DFT results

* ScAlF6 (Fm-3m, No. 225): PBE0 magnetic moment 0.00 μB per formula unit
* UAl2 (Fd-3m): WC (remark: other calculations of this phase find no net moment) magnetic moment 2.24 μB per formula unit
* CsGeVO4 (P3m1): r2SCAN+rVV10 magnetic moment 0.00 μB per formula unit
* CaCu3Pt4O12 (Im-3, No. 204): r2SCAN+U (remark: the magnetic order is undecided) magnetic moment 3.0 μB per formula unit
* FeCoNi2B2 (Fmm2): vdW-DF-cx magnetic moment 2.99 μB per formula unit
* ScVO3 (R-3, No. 148): HSE (remark: other calculations of this phase find no net moment) magnetic moment 2.0 μB per formula unit
* Ru3CuCo3 (R3m): GGA-PBEsol (remark: another spin order may be lower) magnetic moment 3.43 μB per formula unit
* SrMnSb2 (Pnma): GGA-PBE magnetic moment 0.00 μB per formula unit
* Sr2Be2SbAs3 (Cm, No. 8): r²SCAN magnetic moment 0.00 μB per formula unit
* Nb2CuN (P63/mmc, No. 194): GGA-PBE magnetic moment 0.00 μB per formula unit
* NiFe (R-3m): GGA-PBEsol magnetic moment 3.15 μB per formula unit
* corundum-type V2O3 (R-3c): GGA-PBEsol (remark: other calculations of this phase find no net moment) magnetic moment 2.18 μB per formula unit
* MgPaF6 (I4/m, No. 87): r²SCAN (remark: the magnetic order is undecided) magnetic moment 1.00 μB per formula unit
* Fe5O2F8 (P21/c, No. 14): r2SCAN+U magnetic moment 2.00 μB per formula unit
* TiIn2 (P4/mmm, No. 123): GGA-PBE magnetic moment 0.64 μB per formula unit
* Sr2NiZn2As3 (P63/mmc, No. 194): r²SCAN (remark: the magnetic order is undecided) magnetic moment 0.27 μB per formula unit
* Ti2SnC MAX phase: r²SCAN magnetic moment 0.00 μB per formula unit
* Mg14ZnFeO16 (Pmmm, No. 47): r2SCAN+U magnetic moment 0.00 μB per formula unit
* La7SbS5 (Cmcm, No. 63): r2SCAN+rVV10 magnetic moment 0.00 μB per formula unit
* Rb2Yb2Pt7 (P-3m1): r²SCAN magnetic moment 0.60 μB per formula unit
* Ga7Si2P7 (Pmm2, No. 25): r²SCAN magnetic moment 0.00 μB per formula unit
* In4Nb7Mo5O24 (P21/m, No. 11): r²SCAN magnetic moment 0.00 μB per formula unit
* ZrFe5 (P6/mmm, No. 191): r²SCAN magnetic moment 11.35 μB per formula unit
* Cu2In2HfSnO8 (Imm2, No. 44): WC magnetic moment 0.33 μB per formula unit